Heusler YPd2Pb in Fm-3m, cubic by r²SCAN → shear modulus 23.7 GPa, elastic modulus 66.2 GPa, Poisson's ratio 0.40, crystal density 10.6 g/cm^3, bulk modulus 106 GPa, Ranganathan–Ostoja-Starzewski anisotropy index 0.34